Calculated properties

r²SCAN run on RhGeRuO6 (space group P42nm) finished: ratio of bulk modulus to shear modulus = 2.14, longitudinal sound velocity = 7.91 km s⁻¹, transverse sound velocity = 4.25 km s⁻¹, average sound velocity = 4.74 km s⁻¹, ΘD = 653 K, theoretical minimum κL = 2.0 W m⁻¹ K⁻¹
r²SCAN run on CaY3Mg6 intermetallic (space group P21/m) finished: elastic tensor component C46 = 12.9 GPa
r²SCAN run on Mg6Pd2Ag intermetallic (space group P-3m1) finished: reflectance at a wavelength of 450 nm = 68 %, reflectance at a wavelength of 550 nm = 65 %, reflectance at a wavelength of 633 nm = 57 %, reflectance at a wavelength of 650 nm = 58 %
r²SCAN run on spinel ZnV2S4 finished: compression modulus = 91 GPa
r²SCAN run on BaRuGa3 (space group Cm) finished: DOS at the Fermi level = 0.13 per eV per atom
r²SCAN run on YPtAlGe (space group Cmcm), -3% biaxial strain in the (001) plane finished: longest Ge bond length in the first coordination shell = 2.479 Å
r²SCAN run on BaCa2MgSi2O8(11-20) slab (space group P-3) finished: E_surf = 1.13 J/m^2
r2SCAN+rVV10 with HSE06 band edges run on RbO(001) [Immm]/InOF(101) [Fddd] heterointerface finished: valence band offset (RbO relative to InOF) = 2.80 eV, conduction band offset (RbO relative to InOF) = 3.16 eV
r²SCAN run on copper scandium gallium oxide Cu2ScGaO4 (space group P-3m1) finished: band-gap shift per unit pressure = 33.3 meV/GPa, computed change in band gap per unit volumetric strain = -5.00 eV, computed slope of the minimum direct gap vs. ln(V/V0) = -6.07 eV, modulus of hydrostatic compression = 150 GPa
r²SCAN run on Cu2C5NH4SCl (space group Pc) finished: energy above the hull (EAH) = 238 meV per atom, E_coh per atom = 4.68 eV/atom, density = 2.61 g/cc
r²SCAN run on Mg6AuGa5 intermetallic (space group Cmmm) finished: first-neighbor distance r(Mg–Au) = 2.84 Å, first-neighbor distance r(Mg–Ga) = 2.85 Å
r²SCAN run on La2NiSnN (space group P21/m) finished: average atomic basin volume of lanthanum from Bader analysis = 22.9 Å^3, average atomic basin volume of nickel from Bader analysis = 17.8 Å^3, average atomic basin volume of tin from Bader analysis = 36.0 Å^3, average atomic basin volume of nitrogen from Bader analysis = 15.0 Å^3
r²SCAN run on V2IrSi2 (space group P4/mbm) finished: elastic tensor component C11 = 403 GPa, elastic tensor component C12 = 142 GPa, elastic tensor component C13 = 84.0 GPa, elastic tensor component C33 = 272 GPa, elastic tensor component C44 = 118 GPa, elastic tensor component C66 = 137 GPa
r2SCAN+rVV10 run on cesium bismuth scandium telluride Cs3BiSc2Te6 (space group C2/m) finished: first-neighbor distance r(Sc–Te) = 2.97 Å, first-neighbor distance r(Bi–Te) = 3.12 Å, first-neighbor distance r(Cs–Te) = 3.69 Å
r²SCAN run on RbTlCO3 (space group C2/m) finished: m*h,a = 2.0 mₑ, mh* along b = 2.2 mₑ, effective mass of holes along c* = 40 mₑ
r2SCAN with HSE06 band edges run on Be2PN3 (space group Cmc21), point defect Li(Be) (remark: further charges may be stable) finished: E_ZPL (electron capture, initial charge 0) = 4.96 eV, lattice reorganization energy λ (e⁻ capture, initial q = 0) = 0.84 eV, mean phonon energy of the q → q − 1 electron-capture transition with q = 0 = 104 meV, Huang–Rhys factor (lower bound) for electron capture in the 0 charge state = 8.1, classical activation energy for non-radiative electron capture by a centre of charge 0 = 5.05 eV, PL peak position for radiative electron capture by the 0 charge state = 4.12 eV